Calculated properties

Formula	Space group	Case	Functional	Remark	Result	measured
La2CoPtN	P4/mmm	-	r²SCAN	-	L* (CIELAB colour) 75; a* 1; b* 7; C*ab 7	-
Fm-3m Au(100) on Cmce LaOS(201)	-	-	r2SCAN+rVV10 with HSE06 band edges	this method failed a lab check: a barrier's change between two metals on one substrate	n-type Schottky barrier height 1.49 eV; p-type Schottky barrier height 1.02 eV	-
Ag₃Mo₂O₈	Cmce, orthorhombic	-	HSE	-	calculated band gap in one spin channel 4.02 eV	-
Ag2ZnSiS4	Pmn21	-	r²SCAN	-	formation energy relative to the convex hull 14 meV atom⁻¹; crystal binding energy relative to isolated atoms 3.56 eV/atom; mass density 4.37 g/cm3	Ag2ZnSiS4 (monoclinic, Pc): density 4.366 g/cm³ (calculated from X-ray cell)
Sc₂ZrSnN	P4/mmm, tetragonal	-	r²SCAN	-	Sc 3d projected DOS at the Fermi level (states/eV per Sc atom) 0.92; Zr 4d projected DOS at the Fermi level (states/eV per Zr atom) 1.60; Sn 5s projected DOS at the Fermi level (states/eV per Sn atom) 0.026; Sn 5p projected DOS at the Fermi level (states/eV per Sn atom) 0.24; N 2p projected DOS at the Fermi level (states/eV per N atom) 0.15	-
NiCu3Al4	P4/mmm	-	r²SCAN	-	spectral extent of optical hyperbolicity 0.00 eV; interband ε2 averaged over 800–2500 nm 35	-
ThAu2In	Fm-3m	-	r²SCAN	-	Im ε_inter at ħω = 3 eV 11; Im ε_inter at ħω = 5 eV 9.4	-
Rb₂NiCrSe₄	Fddd, orthorhombic	-	r2SCAN+rVV10	-	4p-projected electron count per Rb site in the occupied bands 6.0; Rb 4p-band center vs. VBM (occupied states) -11.00 eV; 3d-projected electron count per Ni site in the occupied bands 8.6; Ni 3d-band center vs. VBM (occupied states) -2.45 eV; 3d-projected electron count per Cr site in the occupied bands 5.0; Cr 3d-band center vs. VBM (occupied states) -2.45 eV	-
Zr₆N₅	C2/m, monoclinic	-	r²SCAN	-	elastic constant C44 128 GPa; elastic constant C55 145 GPa; elastic constant C66 121 GPa; elastic constant C15 -16.3 GPa; elastic constant C25 16.5 GPa; elastic constant C35 3.1 GPa	-
Rb₂AgRhCl₆	Fm-3m, cubic	-	HSE	-	calculated min. direct gap 2.30 eV; calculated band gap including spin-orbit coupling 2.21 eV	-
KNaLiBr3	P21/m	-	r2SCAN+rVV10	-	m*h (4° off [101]) 2.0 m_0; mh* (∥ b) 3.4 m_0; m*h (2° off [10−1]) 27 m_0	-
Ca₃AlO₄F	I4/mcm, tetragonal	in the Sr₃AlO₄F lattice	r2SCAN+D3(BJ)-ATM	-	softest optical mode frequency at q = 0 (negative if unstable) -128.2 cm^-1; mean high-frequency relative permittivity 3.185; static refractive index n(0) averaged over directions 1.785; Δn (ne − no) -0.015	-
YSb₃O₉	Cmcm, orthorhombic	-	r²SCAN	-	Froehlich coupling parameter of the electron polaron 1.77; electron polaron binding energy Ep 110 meV; polaronic electron mass 0.52 m_0; Fröhlich coupling constant α for holes 4.90; binding energy of the hole polaron 319 meV; effective LO phonon energy ħω_LO 61 meV	-
EuTa₂O₆	P4/mmm, tetragonal	-	HSE	-	calculated band gap 0.46 eV	-
hexagonal Ge2Sb2Te5	P-3m1	holes	r2SCAN + SOC	The undoped crystal's own electrons and holes change the coefficient by 10 μV/K or more up to 10¹⁸ per cm³ at 300 K, up to 10¹⁹ at 600 K and up to 10²⁰ at 900 K, and the second set's often at heavier doping and lower temperature too. Those values hang on the gap, and on giving electrons and holes the same relaxation time. r2SCAN usually makes a gap too narrow. HSE06 gives these bands a gap of 0.25 eV	thermoelectric power (TEP) at 600 K with doping of 1e+18 per cubic centimetre 122 μV K⁻¹; thermoelectric power (TEP) at 600 K with doping of 1e+19 per cubic centimetre 228 μV K⁻¹; thermoelectric power (TEP) at 600 K with doping of 1e+20 per cubic centimetre 178 μV K⁻¹	-
Ga₃AlP₂Sb₂	Cmm2, orthorhombic	uniaxial strain ∥ [001]: +4.5%	B3LYP	-	softest optical mode frequency at q = 0 (negative if unstable) 78.48 cm^-1	-
Sr₂SnMoO₆	P2₁/c, monoclinic	-	r²SCAN	-	onset of opposite-spin states below the top of the valence band 2.90 eV; CBM offset between the two spin channels 0.86 eV	-
Ba(110) on ZrC(001) (rock salt structure)	-	-	r2SCAN+rVV10	-	work of separation 1.15 J m⁻²; W_adh (upper limit 2 × metal surface energy) 0.80 J m⁻²; Young's contact angle 0 °; interface spacing 2.78 angstrom	-
TiMo	Amm2	-	r²SCAN	-	Ti–Mo nearest-neighbor distance 2.66 angstrom; Mo–Mo nearest-neighbor distance 2.72 angstrom; Ti–Ti nearest-neighbor distance 2.75 angstrom	-
A15 Mo₃Ge (2 1 1)	-	-	GGA-PBEsol	-	surface energy γ 2.72 J m⁻²	-
RuSi	Immm	-	r²SCAN	-	Bader volume averaged over Ru sites 15.9 Å3; Bader volume averaged over Si sites 10.7 Å3	-
KYCu₂O₄	P4/mmm, tetragonal	temp. 300 K	r²SCAN	-	cubic-to-harmonic force ratio in percent at classical thermal displacements 19; 100 × τ_4ph⁻¹/τ_total⁻¹ for heat-carrying modes 8; coherence contribution to lattice thermal conductivity in percent 3	-
Heusler Ni2MnGe	Fm-3m	-	r²SCAN	-	real permittivity ε′ at 633 nm 6.1; imaginary part of the dielectric function at 633 nm 13	-
Co2Pt2Ni3Al7	P4/mmm	+2% biaxial strain in the (001) plane, other dimensions held	HSE	-	electronic density of states near the Fermi level (within about 0.4 eV) 0.292 states/eV per atom; strain energy Es 11.66 meV atom⁻¹; direction-averaged in-plane stress σip (positive for tension) 7.202 GPa	-